DFT results

crystal  symmetry  case  functional  remark  formation enthalpy [eV/atom]
TiNbAl2  Fm-3m, no. 225  -  optB88-vdW  doubtful: it includes the strain energy of another functional's geometry  -0.13
W2NbS2Se2Te2  P3m1, no. 156  -  HSE06+D3(BJ)  doubtful: it includes the strain energy of another functional's geometry  -0.61
Ca10CuAg  I4/mmm, no. 139  -  DFT-LDA  -  -0.05
Re8B  P-3m1, no. 164  no spin  r2SCAN meta-GGA  -  0.03
K2Mn3Br8  R-3m, no. 166  -  r2SCAN+U+rVV10  -  -1.47
LaAuInGa  F-43m, no. 216  -  r2SCAN meta-GGA  -  -0.62
CuAuMnGeSe4  I-4, no. 82  -  PET-OMat-S (machine-learned potential)  -  -0.23
C4H15B11Br6Ge  P-1, no. 2  -  r2SCAN+rVV10  -  -0.35